C15 Laves phase BaPd2 (Fd-3m); HSE06+SOC; undoped conductivity over relaxation time (300 K) 86 ×10¹⁸ per Ω m s; undoped conductivity over relaxation time (600 K) 88 ×10¹⁸ per Ω m s; undoped conductivity over relaxation time (900 K) 92 ×10¹⁸ per Ω m s
NdRuAsO (P4/nmm, no. 129); r²SCAN+SOC (remark: The undoped crystal's own electrons and holes change the coefficient by 10 μV/K or more up to 10²¹ per cm³ at 300 K, up to 10²¹ at 600 K and up to 10²¹ at 900 K, and the second set's often at heavier doping and lower temperature too. Those values hang on the overlap, and on giving electrons and holes the same relaxation time. r2SCAN can close a real gap. In the DFT code and without spin-orbit coupling, HSE06 gives these bands no gap); undoped conductivity over relaxation time (300 K) 140 ×10¹⁸ per Ω m s; undoped conductivity over relaxation time (600 K) 140 ×10¹⁸ per Ω m s; undoped conductivity over relaxation time (900 K) 140 ×10¹⁸ per Ω m s